Simulation summary

YbMnZnSb2 (P3m1) by DFT (r2SCAN) => calculated density 7.05 g/cc, E_coh per atom 2.94 eV/atom, N(E_F) 0.121 per eV per atom
CsMn3O6 (Cm) by DFT (r2SCAN) => calculated density 4.24 g/cc, decomposition energy (negative if stable) -12 meV atom⁻¹, E_coh per atom 4.82 eV/atom
aragonite-type PbCO3 by r²SCAN+rVV10 => calculated density 6.73 g/cc, decomposition energy (negative if stable) -84 meV atom⁻¹, E_coh per atom 5.40 eV/atom; vs observed: density 6.582 g/cm³ (cerussite, 299 K, X-ray), cohesive energy 2358.3 kJ/mol (standard enthalpy of atomisation at 298 K)
GeSe·2H2O (Cmc21) by r²SCAN+D4 => calculated density 3.35 g/cc, decomposition energy (negative if stable) 68 meV atom⁻¹